BaSr3I4Br4 (Pm) | DFT (r2SCAN) | mean electronic dielectric constant ε∞ 3.844 | n∞ (orientational average) 1.961